Simulation summary

KCuMgSiS4 in Pc, (110) surface, another cut by r2SCAN -> surface energy γ 0.34 J/m^2
ZnNi₂O₄ in #88, (110) surface by r2SCAN -> surface energy γ 1.21 J/m^2
LaScO₃ in #161, (101̄4) surface by r2SCAN -> surface energy γ 1.36 J/m^2
Pd₆HfO₈ in #225, (311) surface by r2SCAN (remark: may be polar) -> surface energy γ 1.50 J/m^2
PtNi₆Zn₂ in #12, (100) surface, slab thickness = 3.8 Å by HISS (remark: doubtful: it includes the strain energy of another functional's geometry) -> surface energy γ 1.25 J/m^2
CeCuGe₂ in #63, (111) surface by r2SCAN -> surface energy γ 1.02 J/m^2
NdIr₂Si₂ in #139, (104) surface by r2SCAN -> surface energy γ 1.79 J/m^2
Sr₄Zn₂TaSbO₁₀F₂ in #8, (312̄) surface by r2SCAN (remark: may be polar) -> surface energy γ 1.09 J/m^2
Ag₂CdGeS₄ in #82, (121) surface by r2SCAN -> surface energy γ 0.48 J/m^2
Ti₂CuGe₄ in #63, (131) surface by r2SCAN -> surface energy γ 1.39 J/m^2
AcOH in #166, (101̄0) surface, slab thickness = 6.0 Å by PBEsol -> surface energy γ 1.11 J/m^2
ZnCr₅Se₈ in #216, (111) surface by r2SCAN -> surface energy γ 0.69 J/m^2
Ca₂InN in #63, (150) surface by LDA -> surface energy γ 0.74 J/m^2
SrSn₅Te₆ in #12, (010) surface, slab thickness = 20.2 Å by r2SCAN -> surface energy γ 0.31 J/m^2
Sc₂Ir₃Al in #65, (111) surface by r2SCAN -> surface energy γ 2.27 J/m^2
Ti₃Al in #194, (101̄1) surface, slab thickness = 10.1 Å by EAM (force field) -> surface energy γ 1.55 J/m^2